## MgIn₆Bi₂ (C2/c)
r2SCAN+rVV10 results
ρ × λ (worst axis): 20.4 ×10⁻¹⁶ Ω m²

## PKU-5 (Al4B6O15)
diffusion Monte Carlo on cohesion (with LDA's fixed nodes, against r2SCAN) results
cohesive energy correction ΔE_coh from diffusion quantum Monte Carlo: -0.02 eV per atom

## C4H4Li2O6 (C2221), at 300 K
r2SCAN+rVV10 results
50% quantile of the κ_L-weighted phonon frequency distribution: 58 1/cm

## La₄O₄S₃ (Amm2), 600 K
DFT (r2SCAN) results
κ_L along a: 3.2 W/(m K)
κ_L,b: 3.8 W/(m K)
κ_L along c: 1.8 W/(m K)